Calculated properties

1. CaAl₂F₈ in C222: HSE06 hybrid DFT unit cell volume 331.5 Å³, number of formula units Z 2, volume per atom 15.07 Å³
2. LiCeCu2P2 in P-3m1: r2SCAN meta-GGA unit cell volume (Z = 1) 94.80 Å³
3. Pb₇O₄(BO₃)Br₃ in C2/c: PBE+D3 unit cell volume (Z = 8) 3105 Å³
4. Zn₃HgSSe₂Te in Pmm2: PET-OMAD-S (machine-learned potential) unit cell volume 194.8 Å³, number of atoms in the cell 8